Simulation summary

r²SCAN gives Sc8Ni2Au in C2/m a mean Bader basin volume V_Bader of Sc of 17.0 Å3, a mean Bader basin volume V_Bader of Ni of 28.3 Å3 and a mean Bader basin volume V_Bader of Au of 35.9 Å3.
DFT-LDA gives CsAsSTe in R3m, No. 160 a heat of formation of -0.5 eV atom⁻¹.
DFT-LDA gives intermetallic MgPtPd2 in P4/mmm, No. 123 a lowest zone-center optical phonon frequency (negative if imaginary) of 133.0 cm⁻¹.
r2SCAN with HSE06 band edges predicts that the Cd(Na) defect in sodium platinum hydride (Na2PtH6) in Fm-3m, No. 225 (remark: further charges may be stable) has an emission FWHM at 300 K for hole capture in charge state 0 of 0.58 eV.
MGGAC gives intermetallic Mn2NiPt9 in P-3m1, No. 164 a magnetic moment per atom of 0.9 Bohr magnetons per atom.
r²SCAN gives LiZrSe2 in P-3m1 a pressure derivative of the highest mode frequency of 11.9 cm-1/GPa, a γ_i of the highest-frequency mode of 2.05, a minimum phonon Gruneisen parameter with a low-frequency cutoff of 50 cm-1 of 0.83 and a bulk modulus (K) of 55 GPa.
HSE gives hafnium tin oxide (HfSnO4) in P21/c, No. 14 a calculated E_gap of 4.4 eV.
r2SCAN+U shifted to the HSE06 gap predicts that tavorite-type FeSO5H has a static refractive index n(0) of 1.80, an ε_inf of 3.25, a RI at 589 nm of 1.86, a Δn (long-wavelength limit) of 0.066, a Δn(589 nm) of 0.080 and a V-number of 19. As measured, FeSO5H (phase not stated) has a refractive index of 1.783 (at 589 nm, least principal value).
r²SCAN gives calcium aluminum oxide (Ca2Al2O5) in Fmmm, No. 69 an elastic shear modulus of 76.3 GPa, a modulus of elasticity of 195 GPa, a Poisson's ratio of 0.28, a theoretical density of 3.47 g cm⁻³, a bulk modulus (K) of 144 GPa and a universal elastic anisotropy index of 0.61. In experiments on Ca2Al2O5 (Ima2), the density is 3.481 g/cm³ (X-ray density).
r2SCAN with HSE06 band edges predicts that Mg on Cu's site in CuZn2GaS4 in I-42m (in the growth that favours it most) has a formation energy at the VBM for charge state +1 of -0.90 eV, a formation energy at the VBM for charge state 0 of 1.69 eV and a formation energy at the VBM for charge state -1 of 4.46 eV.
r²SCAN predicts that lanthanum magnesium nickel phosphide (La2MgNi3P4) in P-4m2, No. 115 has a lanthanum 5d density of states at the Fermi energy per eV per lanthanum atom of 0.18, a lanthanum 4f density of states at the Fermi energy per eV per lanthanum atom of 0.070, a nickel 3d density of states at the Fermi energy per eV per nickel atom of 0.45 and a phosphorus 3p density of states at the Fermi energy per eV per phosphorus atom of 0.21.
r²SCAN gives Al2BaGeO6 in C2/c, No. 15 a conduction-band effective mass of 0.44 m_0.
r²SCAN gives HfCoAl in P-62m a volume of 15 Å3/atom.
r2SCAN+U gives K2FeCr2O8·2H2O in P-1, No. 2 a conduction-band effective mass of 8.10 m_0.
r²SCAN predicts that intermetallic Zr3Cu3Al2 in P-62m, No. 189 has an unscreened plasma energy of the conduction electrons of 2.47 eV, a lowest of the three principal unscreened plasma energies of 1.81 eV, a lowest plasmon excitation energy of 15.19 eV, a solar absorptivity of the opaque material of 45 %, a light transmittance τ_v of a 10 nm layer of 23 % and a width of the hyperbolic frequency range of 0.00 eV.
r²SCAN predicts that praseodymium rhodium neptunium oxide (Pr2RhNpO8) in P-1, No. 2 (remark: 4f levels left out) has a calculated direct band gap of 0.37 eV.